Calculated properties

[r2SCAN] hexagonal zirconium indium aluminum nitride Zr4InAlN2 [P-6m2, no. 187]: energy above the convex hull = 31 meV atom⁻¹, cohesive energy of the solid = 6.00 eV atom⁻¹, density of states at the Fermi level = 0.36 per eV per atom, γ_bare = 6.88 mJ/(mol K²), density = 6.55 g cm⁻³